Crystal, Symmetry, System, Method, Remark, Result
WMoTe3Se, P3m1, at 300 K, r2SCAN+rVV10, -, median free path (heat carriers) 120 nm; median speed (heat carriers) 2.2 km/s; median lifetime (heat carriers) 47 ps
V₂Zn₅Fe, "C222, #21", -, HSE12s, doubtful: the cell isn't fully relaxed, net moment 1.0 μB/atom
TiW₃, "Fm3̄m, #225", -, r2SCAN, -, energy of formation 0.0 eV/atom
K₃Sc₃MoO₈, "C2/m, #12", -, r2SCAN+U, -, energy above hull 29 meV/atom; density 3.66 g/cm³
Tl₃As₂Br₉, "Cm, #8", -, r2SCAN+rVV10, -, energy above hull 0.0 meV/atom; cohesive energy 2.58 eV/atom; density 5.66 g/cm³; formation energy with spin-orbit coupling -0.645 eV/atom
Mn₄Al₃, "I4/mmm, #139", -, PBEsol, -, energy of formation -0.2 eV/atom
La₆P₂Se₃S, "C2/m, #12", -, r2SCAN+rVV10, -, permittivity at 633 nm (ε1) 2.0; permittivity at 633 nm (ε2) 1.4
Nb₅Pt, "Cmmm, #65", -, HSE06, -, calculated band gap 0.0 eV
Zr₂Pt₂GaSb, "I4̄2d, #122", -, PBEsol, -, lowest optical phonon at the zone centre (negative if imaginary) 97.90 cm⁻¹
Cu₂ZnTiS₄, "P4̄2m, #111", -, HSEsol, -, static permittivity 11
InAsSe₃, "C2/m, #12", point defect Se_{As}, HSE06, further charges may be stable, transition level above valence band (0/-1) 0.49 eV; transition level below conduction band (0/-1) 0.38 eV
La₀.₇₄Ti₀.₂₆O₁.₆₃ glass, -, -, r2SCAN+rVV10, a learned potential made the glass, harmonic heat capacity (500 K) 0.428 J/(g K); harmonic heat capacity (600 K) 0.438 J/(g K)